Calculated properties

Calculations on orthorhombic Y₄Al₃Si [Imm2] with r²SCAN yield a zz component of the Si electric-field-gradient tensor in its principal axis system of -0.68 ×10²¹ V/m² and a Si quadrupolar asymmetry parameter η_Q of 0.38.